crystal & space group & functional & remark & heat of formation [eV per atom] \\
\hline
Br$_4$Cl$_2$NaTeTl & No. 5 & PET-OMAD-S+D3(BJ) (machine-learned potential) & doubtful: it relaxed to a cell whose proportions differ from the given one's by over 8% & -0.97 \\
intermetallic SrFeAl$_3$ & No. 221 & r²SCAN & - & -0.18 \\
CePtSi & I41md & r²SCAN & - & -1.21 \\
HfNb$_2$C$_2$ (hafnium niobium carbide) & No. 71 & r²SCAN & - & -0.74 \\
AgMg$_{15}$O$_{48}$Si$_{16}$ & No. 35 & r²SCAN & - & -2.73 \\
Ca$_2$Sc$_2$Sn$_2$O (calcium scandium tin oxide) & No. 139 & r²SCAN & - & -1.55 \\
La$_3$Ni$_4$Ge$_2$ (lanthanum nickel germanide) & No. 12 & r²SCAN & - & -0.54 \\
intermetallic Sc$_2$Fe$_3$Ga$_4$ & No. 69 & r²SCAN & - & -0.37 \\